* tetragonal gadolinium cobalt germanide (GdCo2Ge2) in I4/mmm: PBEsol+U (remark: not the ground state) magnetic moment 7.22 μB/formula unit
* monoclinic gadolinium tantalum niobium oxide (Gd2TaNbO8) in P2: HSE06 hybrid DFT (remark: another spin order may be lower) magnetic moment per formula unit 14.00 μB
* hexagonal SrMn2Al9 intermetallic in P6/mmm: WC magnetic moment 2.77 μB/formula unit
* Co3Si in I4/mmm: DFT (PBEsol) (remark: another spin order may be lower) magnetic moment 2.61 μB per formula unit
* monoclinic YBS3 in P21/c: r2SCAN meta-GGA magnetic moment 0.00 μB per formula unit
* rhombohedral calcium gallium antimonide (CaGa2Sb2) in R-3m: r2SCAN+rVV10 magnetic moment 0.00 μB/formula unit
* Co3O4 in Cmmm: r2SCAN meta-GGA net moment per formula unit 0.00 μB
* monoclinic strontium rhodium germanide (SrRh2Ge4) in Pm: r2SCAN meta-GGA total spin moment per formula unit 0.00 μB
* hexagonal zirconium niobium chromium carbide (ZrNbCrC) in P-6m2: DFT (PBEsol) (remark: another spin order may be lower) net moment 0.54 μB/formula unit
* orthorhombic titanium gallium silicide (Ti5Ga2Si2) in Cmce: r2SCAN meta-GGA magnetic moment per formula unit 0.00 μB
* orthorhombic NaInSn2 intermetallic in C2221: r2SCAN meta-GGA total spin moment 0.00 μB/formula unit
* tetragonal beryllium cobalt chloride (BeCoCl4) in I-4: r2SCAN+U (remark: the magnetic order is undecided) magnetic moment 3.0 μB per formula unit
* tetragonal FeCo2Ga intermetallic in P4/mmm: PBEsol+SOC (remark: other calculations of this phase find no net moment) magnetic moment 4.86 μB per formula unit
* rhombohedral rubidium holmium oxide (RbHoO2) in R-3m: r2SCAN meta-GGA (remark: 4f moments left out) net moment per formula unit 0.00 μB
* CuHgSeI in Pmma: HSE06+D3 total magnetic moment per formula unit 0.00 μB
* hexagonal hafnium ruthenium silicide (HfRuSi) in P-62m: r2SCAN meta-GGA total spin moment per formula unit 0.00 μB
* Sn2VTe4 in P-1: HSE06 hybrid DFT total spin moment 0.00 μB per formula unit
* tetragonal Pd3Zn intermetallic in I4/mmm: r2SCAN meta-GGA net magnetic moment 0.00 μB per formula unit
* monoclinic cobalt molybdenum chloride (CoMoCl6) in C2: r2SCAN+U (remark: the magnetic order is undecided) total spin moment 0.00 μB per formula unit
* orthorhombic PtFeCo6 intermetallic in Cmmm: DFT (PBEsol) (remark: another spin order may be lower) magnetic moment 12.76 μB/formula unit
* monoclinic Si2SeS in P21/m: r2SCAN+rVV10 magnetic moment per formula unit 0.00 μB
* Ba4OF6 in P42/nmc: r2SCAN meta-GGA total magnetic moment 0.00 μB per formula unit
* orthorhombic AlGeP in Imm2: HSE06 hybrid DFT total spin moment 0.00 μB/formula unit
* Fe3Ni in Cmmm: vdW-DF-cx total spin moment per formula unit 7.68 μB